compound; space group; method; unit-cell volume [Å³]; number of formula units Z
SrSc2InGe; I4mm; BEEF-vdW; 272.4; 2
IrGe2; Fm-3m; HSE06; 205.8; 4